Calculated properties

* GdTa3O9 [C2/m], (201) surface, ending in Gd over 2 O, from the bulk band edges: HSE06 VBM depth below vacuum 7.15 eV
* BiSbTe3, two-dimensional (2D) nanosheet: r²SCAN VBM depth below vacuum 5.35 eV
* Sr2NiMoO6 [I4/m, #87], (001) surface plane, top layer Sr2O2, then NiMoO4, from the bulk band edges: r2SCAN+U VBM depth below vacuum 4.40 eV
* LaAgTeS [R-3m, #166], (10-17) surface plane, top layer Ag, then La, from the bulk band edges: HSE06 VBM depth below vacuum 4.93 eV
* Bi6TeO12 [R-3, #148], (14-50) surface plane, top layer 2 Bi (out of Bi6TeO4), then 2 O, 2 O, Bi4TeO4 (out of Bi6TeO4) and 2 O, from the bulk band edges: HSE06 VBM depth below vacuum 5.63 eV
* BiAs3Se6 [P21/m, #11], (010) surface plane, 3.8 Å film: HSE06 VBM depth below vacuum 5.84 eV
* Ag2HgSiTe4 [I-42m, #121], (112) surface plane, top layer 2 Te, then Te, from the bulk band edges: HSE06 VBM depth below vacuum 5.53 eV
* CsTl2NbTe4 [I-42m, #121], (001) surface plane, 13.5 Å film: r²SCAN VBM depth below vacuum 5.53 eV
* Ba2In2O5 [C2/m, #12], (001) surface plane, 11.9 Å film: HISS VBM depth below vacuum 6.26 eV
* Ca4ZrN4 [P-1], (2-21) surface, ending in CaN (out of Ca4ZrN4) over Ca3ZrN3 (out of Ca4ZrN4) and Ca4ZrN4, from the bulk band edges: HSE06 VBM depth below vacuum 3.34 eV
* LaMoO4 [Cmcm], (110) surface, ending in 2 O over Mo, from the bulk band edges: HSE06 VBM depth below vacuum 5.32 eV
* In2AlP3 [I-4m2, #119], (116) surface plane, top layer In2AlP3, then In2AlP3, from the bulk band edges: r²SCAN VBM depth below vacuum 5.49 eV
* CuAlTeSe [Cc, #9], (010) surface plane, top layer Cu, then AlTeSe, from the bulk band edges: r²SCAN VBM depth below vacuum 5.21 eV
* open-framework Si (Si24) [Cmcm, #63], (010) surface plane, top layer a half layer of Si, then Si and Si, from the bulk band edges: HSE06 VBM depth below vacuum 4.80 eV; vs experiment: Si (Fd-3m): surface ionisation energy 5.1 eV (photothreshold)
* Sr3PdIrO6 [C2/c], (110) surface, ending in SrO over O, from the bulk band edges: r²SCAN VBM depth below vacuum 3.49 eV
* Ba2Ti3O8 [C2/m, #12], (100) surface plane, top layer Ba, then O, from the bulk band edges: r²SCAN VBM depth below vacuum 2.70 eV
* Y4Zr3O12 [P-1, #2], (112) surface plane, top layer O, then O and 4 O, from the bulk band edges: r²SCAN VBM depth below vacuum 6.61 eV
* NaSrAs [F-43m], (110) surface, 15.1 Å film: revTPSS VBM depth below vacuum 3.56 eV
* Cu4TiSe4 [I-42m, #121], (101) surface plane, top layer a half layer of Cu, then Se, Cu, Se and CuTi, from the bulk band edges: HSE06 VBM depth below vacuum 5.30 eV
* ScBiO3 [P21/c, #14], (010) surface plane, 11.1 Å film: r²SCAN VBM depth below vacuum 5.81 eV
* LaAl3O6 [C2/c, #15], (110) surface plane, top layer 2 O, then Al, from the bulk band edges: r²SCAN VBM depth below vacuum 7.51 eV
* YScN2 [P4/mmm, #123], (110) surface plane, top layer YScN2, then YScN2, from the bulk band edges: r²SCAN VBM depth below vacuum 3.38 eV
* hexagonal FeInO3 [P63/mmc, #194], (10-10) surface plane: r2SCAN+U VBM depth below vacuum 5.79 eV
* Pb3S2Br2, (001)-cut slab, about 8 Å thick (on the ordered crystal's own axes), with I for the outermost Br: MS-B86bl VBM depth below vacuum 5.30 eV
* Rb3HCl2 [P-3m1, #164], (10-10) surface plane, 11.7 Å film: HSE06 VBM depth below vacuum 4.18 eV
* Zn5TeSe4 [R3m], (01-120) surface, ending in Zn5TeSe4 over Zn5TeSe4, from the bulk band edges: HSE06 VBM depth below vacuum 5.40 eV
* ZrSeTe [C2/m, #12], two-dimensional (2D) nanosheet, 1 layer: r²SCAN VBM depth below vacuum 5.13 eV
* BaMgAsF, (100)-cut slab, about 11 Å thick (on the ordered crystal's own axes), with P for the outermost As: HISS VBM depth below vacuum 4.17 eV
* Fr2AsOF5 [I4mm], (100) surface, 6.4 Å film: LDA VBM depth below vacuum 5.98 eV
* ZnMnGeO4 [Pnma, #62], (201) surface plane: r2SCAN+U VBM depth below vacuum 5.53 eV
* SrDy2O4 [Pnma, #62], (001) surface plane: r²SCAN (remark: 4f levels left out) VBM depth below vacuum 5.36 eV
* CaC4O4 [I41/amd, #141], (110) surface plane, 9.7 Å film: TASK VBM depth below vacuum 7.14 eV